crystal & symmetry & case & method & resistivity's change with a tenth of the assumed scattering rate [%] & paramagnet's electronic thermal conductivity at 600 K by DMFT [W/(m K)] \\
\hline
B$_{4}$MnNd & Pbam & double counting: fixed, bands: r2scan, kelvin: 600 & r²SCAN+DMFT at 600 K with a fixed double counting & 40 & 6.2 \\
FeZn$_{3}$ & Pm$\bar{3}$m & double counting: fixed, bands: r2scan, kelvin: 600 & r²SCAN+DMFT at 600 K with a fixed double counting & 38 & 15.9 \\